Calculated properties

| Compound | Symmetry | Functional | DOS at EF with SOC [per eV per atom] |
|---|---|---|---|
| Ba2Sn3Bi2 | C2/m | r2SCAN+rVV10 | 0.56 |